{"formula": "VFe14Al", "sg": "Cmmm", "xc": "phonons alone in PBEsol, with the spins held in order, at 300 K", "phonon-limited mean free path of electrons at 300 K [nm]": 5.7, "phonon-limited resistivity at 300 K [μΩ cm]": 26.82}